{"formula": "Y2Te", "sg": "I4/mmm", "xc": "r²SCAN+rVV10", "volume of the unit cell (Z = 4) [Å³]": 327.7}
{"formula": "Ge(SeO3)2", "sg": "Pa-3", "xc": "r2SCAN", "cell volume [Å³]": 474.5, "number of atoms in the cell": 36}
{"formula": "cubic CrAl₄", "sg": "Im3̄m, cubic", "xc": "r2SCAN", "conventional cell volume [Å³]": 181.6, "number of formula units Z": 2}
{"formula": "orthorhombic AlGaN₂", "sg": "Pmn2₁, orthorhombic", "xc": "r2SCAN", "conventional cell volume [Å³]": 87.24, "number of formula units Z": 2}
{"formula": "orthorhombic Th₃SiN", "sg": "Cmcm, orthorhombic", "xc": "r2SCAN", "cell volume V [Å³]": 467.2, "number of formula units Z": 4, "volume per atom [Å³]": 23.36}
{"formula": "Sn2CS", "sg": "P63/mmc", "xc": "PET-OMAD-S (machine-learned potential)", "cell volume V (Z = 2) [Å³]": 141.4}
{"formula": "cubic RbF₂", "sg": "Pa3̄, cubic", "xc": "r2SCAN", "cell volume (12 atoms) [Å³]": 273.6}
{"formula": "ThCr2Si2-type TbFe2Ge2", "sg": "I4/mmm", "xc": "PET-OMat-S (machine-learned potential)", "unit cell volume (10 atoms) [Å³]": 162.0}
{"formula": "tetragonal ordered LaIr₂In₀.₅Ga₁.₅", "sg": "P4̄m2, tetragonal", "xc": "r2SCAN", "conventional cell volume (10 atoms) [Å³]": 196.5}
{"formula": "orthorhombic WS₃", "sg": "Imma, orthorhombic", "xc": "PBEsol", "unit-cell volume (Z = 4) [Å³]": 300.8}
{"formula": "orthorhombic Ga₅Sb₃Se₃", "sg": "Pmm2, orthorhombic", "xc": "r2SCAN", "volume of the unit cell [Å³]": 309.3, "number of atoms in the cell": 11}
{"formula": "cubic Ba₂LaIrO₆", "sg": "Fm3̄m, cubic", "xc": "r2SCAN", "unit cell volume (40 atoms) [Å³]": 632.4}
{"formula": "monoclinic Ga₂Al₄As₃Sb₃", "sg": "Pm, monoclinic", "xc": "PBE+D3(BJ)", "unit cell volume (Z = 1) [Å³]": 310.3, "volume per atom [Å³]": 25.86}
{"formula": "monoclinic ScGa₂AlN₄", "sg": "Pm, monoclinic", "xc": "PBE", "unit-cell volume [Å³]": 194.8, "number of formula units Z": 2}
{"formula": "rhombohedral Y₄Rh₂Au", "sg": "R3̄m, rhombohedral", "xc": "PET-MAD-S 1.6 (machine-learned potential)", "volume of the conventional unit cell (hexagonal axes, Z = 3) [Å³]": 492.5}
{"formula": "Fe3CoB4", "sg": "Pm", "xc": "PBEsol", "cell volume V (Z = 1) [Å³]": 61.48}